Computed values

With DFT-HSE06, we obtain for ordered CuGa0.5Al0.5S2 (I-4, #82) (temperature: 300) a phonon thermal conductivity in the direction of highest conductivity at room temperature from HSE06 Boltzmann transport calculations of 7.09 W/m-K, a direction-averaged LTC in the isotopically pure limit at room temperature (phonon BTE at the HSE06 level) of 6.88 W/m-K, a Γ_4ph/Γ_total of heat-carrying modes (300 K, BTE, HSE06) of 12.9 %, a Λ50 at room temperature (phonon BTE, HSE06) of 254.8 nm, a κph(300 K) along a from HSE06 Boltzmann transport calculations of 6.74 W/m-K and a b-axis lattice thermal conductivity at room temperature (HSE06, phonon BTE) of 6.74 W/m-K.

With DFT-HSE06, we obtain for Lu2O7Sn2 (Fd-3m, #227) (temperature: 300) a phonon thermal conductivity in the direction of highest conductivity at room temperature from HSE06 Boltzmann transport calculations of 2.32 W/m-K, a direction-averaged LTC in the isotopically pure limit at room temperature (phonon BTE at the HSE06 level) of 2.34 W/m-K, a Γ_4ph/Γ_total of heat-carrying modes (300 K, BTE, HSE06) of 15.8 %, a Λ50 at room temperature (phonon BTE, HSE06) of 25.1 nm, a κph(300 K) along a from HSE06 Boltzmann transport calculations of 2.32 W/m-K and a b-axis lattice thermal conductivity at room temperature (HSE06, phonon BTE) of 2.32 W/m-K.

Calculations on B2GeO5 (P21, #4) with DFT-HSE06 yield a phonon thermal conductivity in the direction of highest conductivity at room temperature from HSE06 Boltzmann transport calculations of 18.59 W/m-K.

With DFT-HSE06, we obtain for LiMgNaS4Si (Pc, #7) (temperature: 300) a phonon thermal conductivity in the direction of highest conductivity at room temperature from HSE06 Boltzmann transport calculations of 3.88 W/m-K, a direction-averaged LTC in the isotopically pure limit at room temperature (phonon BTE at the HSE06 level) of 3.01 W/m-K, a Γ_4ph/Γ_total of heat-carrying modes (300 K, BTE, HSE06) of 15.0 %, a Λ50 at room temperature (phonon BTE, HSE06) of 64.6 nm, a κph(300 K) along a from HSE06 Boltzmann transport calculations of 2.69 W/m-K and a b-axis lattice thermal conductivity at room temperature (HSE06, phonon BTE) of 2.41 W/m-K.

With DFT-HSE06, we obtain for Al4O8Ti (C2/m, #12) (temperature: 300) a phonon thermal conductivity in the direction of highest conductivity at room temperature from HSE06 Boltzmann transport calculations of 30.69 W/m-K, a direction-averaged LTC in the isotopically pure limit at room temperature (phonon BTE at the HSE06 level) of 19.13 W/m-K, a Γ_4ph/Γ_total of heat-carrying modes (300 K, BTE, HSE06) of 5.4 %, a Λ50 at room temperature (phonon BTE, HSE06) of 34.3 nm, a κph(300 K) along a from HSE06 Boltzmann transport calculations of 11.16 W/m-K and a b-axis lattice thermal conductivity at room temperature (HSE06, phonon BTE) of 30.69 W/m-K.